DFT results

formula; space group; functional; volume of the unit cell [Å³]; number of formula units Z
WPtS2Se2; C2/m; rVV10; 255.9; 2